First-principles data

Q: What does DFT (r2SCAN) give for Mn₅C₂ (No. 15)?
A: The elastic constant C44 is 129 GPa, the elastic constant C55 is 113 GPa, the elastic constant C66 is 28.2 GPa, the elastic constant C15 is -11.8 GPa, the elastic constant C25 is 1.1 GPa and the elastic constant C35 is 1.0 GPa.

Q: What does DFT (r2SCAN) give for Au₂Ag₃La₂ (No. 12)?
A: The elastic constant C11 is 116 GPa, the elastic constant C12 is 71.2 GPa, the elastic constant C13 is 53.6 GPa, the elastic constant C22 is 100 GPa, the elastic constant C23 is 66.3 GPa and the elastic constant C33 is 105 GPa.

Task: estimate the DFT (r2SCAN) result for ordered Y₂Mg₀.₅Zn₀.₅Al (No. 166).
Answer: elastic constant C11 131 GPa, elastic constant C12 35.6 GPa, elastic constant C13 18.2 GPa, elastic constant C33 149 GPa, elastic constant C44 36.5 GPa and elastic constant C14 -18.1 GPa

Q: What does DFT (r2SCAN) give for Al₃Ti₂ (No. 83)?
A: The elastic constant C16 is -6.3 GPa.

Task: estimate the r²SCAN+rVV10 result for C₁₄H₁₂N₂O₄Pb (No. 2).
Answer: elastic constant C45 -0.1 GPa, elastic constant C46 -0.1 GPa and elastic constant C56 -0.5 GPa

Q: What does r²SCAN+rVV10 and r²SCAN give for C₁₁H₁₀Cl₂N₄OZn (No. 43)?
A: The elastic constant C44 is 6.9 GPa, the elastic constant C55 is 4.4 GPa and the elastic constant C66 is 4.4 GPa.

Q: What does DFT (r2SCAN) give for Ru₂NiLa₂ (No. 71)?
A: The elastic constant C11 is 156 GPa, the elastic constant C12 is 94.1 GPa, the elastic constant C13 is 65.7 GPa, the elastic constant C22 is 209 GPa, the elastic constant C23 is 80.8 GPa and the elastic constant C33 is 126 GPa.

Q: What does DFT (r2SCAN) give for SnAg₈Se₆ (No. 31)?
A: The elastic constant C44 is 11.4 GPa, the elastic constant C55 is 17.7 GPa and the elastic constant C66 is 11.1 GPa.

Task: estimate the DFT (r2SCAN) result for Nb₂BaXe₅F₂₂ (No. 69) (remark: elastically unstable).
Answer: elastic constant C11 21.8 GPa, elastic constant C12 12.8 GPa, elastic constant C13 15.0 GPa, elastic constant C22 25.6 GPa, elastic constant C23 11.4 GPa and elastic constant C33 35.7 GPa

Q: What does DFT (r2SCAN) give for PtNiCoNb (No. 47)?
A: The elastic constant C44 is 113 GPa, the elastic constant C55 is 144 GPa and the elastic constant C66 is 152 GPa.

Task: estimate the r²SCAN+U result for Tl₂Mn(SeO₄)₂·6H₂O (No. 14).
Answer: elastic constant C44 7.9 GPa, elastic constant C55 10.6 GPa, elastic constant C66 5.3 GPa, elastic constant C15 -6.6 GPa, elastic constant C25 -0.7 GPa and elastic constant C35 -2.5 GPa

Task: estimate the r²SCAN+U+rVV10 result for VGa₂Br₈ (No. 12).
Answer: elastic constant C46 -1.7 GPa

Task: estimate the DFT (r2SCAN) result for Ca2LaAu6 (P6/mmm).
Answer: elastic constant C11 133 GPa, elastic constant C12 119 GPa, elastic constant C13 41.7 GPa, elastic constant C33 66.6 GPa and elastic constant C44 17.8 GPa

Task: estimate the DFT (r2SCAN) result for AlNi (No. 12).
Answer: elastic constant C11 328 GPa, elastic constant C12 106 GPa, elastic constant C13 88.7 GPa, elastic constant C22 221 GPa, elastic constant C23 163 GPa and elastic constant C33 258 GPa

Q: What does DFT (r2SCAN) give for Ti3Mo2Co (P4/mmm)?
A: The elastic constant C11 is 233 GPa, the elastic constant C12 is 157 GPa, the elastic constant C13 is 122 GPa, the elastic constant C33 is 272 GPa, the elastic constant C44 is 26.0 GPa and the elastic constant C66 is 29.1 GPa.

Task: estimate the DFT (r2SCAN) result for Pd₃NiTi₂ZrAs₄ (No. 6).
Answer: elastic constant C11 182 GPa, elastic constant C12 106 GPa, elastic constant C13 94.5 GPa, elastic constant C22 208 GPa, elastic constant C23 115 GPa and elastic constant C33 246 GPa

Q: What does DFT (r2SCAN) give for CuPtTiMg (No. 216)?
A: The elastic constant C11 is 179 GPa, the elastic constant C12 is 126 GPa and the elastic constant C44 is 85.0 GPa.

Task: estimate the DFT (r2SCAN) result for Nb₃Ba₇O₁₅ (No. 1).
Answer: elastic constant C44 25.4 GPa, elastic constant C55 26.0 GPa, elastic constant C66 18.1 GPa, elastic constant C14 2.4 GPa, elastic constant C15 -7.3 GPa and elastic constant C16 -0.2 GPa

Task: estimate the DFT (r2SCAN) result for AlZn₂Pd₆La₃ (No. 164).
Answer: elastic constant C11 125 GPa, elastic constant C12 68.7 GPa, elastic constant C13 46.0 GPa, elastic constant C33 101 GPa, elastic constant C44 1.8 GPa and elastic constant C14 7.1 GPa

Q: What does DFT (r2SCAN) give for Ga₃Ru₂Sr₂ (No. 12)?
A: The elastic constant C11 is 103 GPa, the elastic constant C12 is 32.2 GPa, the elastic constant C13 is 37.3 GPa, the elastic constant C22 is 129 GPa, the elastic constant C23 is 93.0 GPa and the elastic constant C33 is 129 GPa.

Task: estimate the DFT (r2SCAN) result for MoCoPt6 (C2/m).
Answer: elastic constant C44 152 GPa, elastic constant C55 78.7 GPa, elastic constant C66 130 GPa, elastic constant C15 -12.3 GPa, elastic constant C25 -14.7 GPa and elastic constant C35 25.4 GPa

Task: estimate the r²SCAN+U result for AgMo2O2(PO4)(P2O7) (P21/c).
Answer: elastic constant C44 38.6 GPa, elastic constant C55 30.6 GPa, elastic constant C66 21.8 GPa, elastic constant C15 12.3 GPa, elastic constant C25 4.3 GPa and elastic constant C35 9.4 GPa

Q: What does DFT (r2SCAN) give for Pd₄ZrSc₂Si₄ (No. 71)?
A: The elastic constant C44 is 82.5 GPa, the elastic constant C55 is 82.6 GPa and the elastic constant C66 is 88.9 GPa.

Q: What does DFT (r2SCAN) give for β-V₂N?
A: The elastic constant C11 is 485 GPa, the elastic constant C12 is 179 GPa, the elastic constant C13 is 194 GPa, the elastic constant C33 is 482 GPa, the elastic constant C44 is 158 GPa and the elastic constant C15 is -27.4 GPa.

Q: What does DFT (r2SCAN) give for Pd₆ZrMg₅ (No. 71)?
A: The elastic constant C11 is 171 GPa, the elastic constant C12 is 93.5 GPa, the elastic constant C13 is 58.9 GPa, the elastic constant C22 is 131 GPa, the elastic constant C23 is 96.3 GPa and the elastic constant C33 is 170 GPa.

Task: estimate the DFT (r2SCAN) result for Al₆Cu₄Sr (No. 187).
Answer: elastic constant C11 160 GPa, elastic constant C12 67.2 GPa, elastic constant C13 56.1 GPa, elastic constant C33 184 GPa and elastic constant C44 69.9 GPa

Q: What does DFT (r2SCAN) give for Cu₄Tb₃Ge₄ (No. 71)?
A: The elastic constant C11 is 209 GPa, the elastic constant C12 is 72.9 GPa, the elastic constant C13 is 53.9 GPa, the elastic constant C22 is 186 GPa, the elastic constant C23 is 53.1 GPa and the elastic constant C33 is 216 GPa.

Task: estimate the DFT (r2SCAN) result for Zn₅FeZr₆ (No. 71).
Answer: elastic constant C11 186 GPa, elastic constant C12 94.7 GPa, elastic constant C13 55.4 GPa, elastic constant C22 147 GPa, elastic constant C23 93.4 GPa and elastic constant C33 185 GPa

Task: estimate the DFT (r2SCAN) result for Sr3In4Al2 (C2/m).
Answer: elastic constant C46 -5.7 GPa

Q: What does DFT (r2SCAN) give for ZrLiCsS₃ (No. 63)?
A: The elastic constant C44 is 19.4 GPa, the elastic constant C55 is 36.1 GPa and the elastic constant C66 is 15.4 GPa.

Q: What does r²SCAN+rVV10 give for La4SiTeSe2 (P2/m)?
A: The elastic constant C11 is 109 GPa, the elastic constant C12 is 35.1 GPa, the elastic constant C13 is 50.3 GPa, the elastic constant C22 is 114 GPa, the elastic constant C23 is 52.2 GPa and the elastic constant C33 is 96.2 GPa.

Task: estimate the DFT (r2SCAN) result for TlP5 (Pmc21).
Answer: elastic constant C44 12.7 GPa, elastic constant C55 16.1 GPa and elastic constant C66 3.6 GPa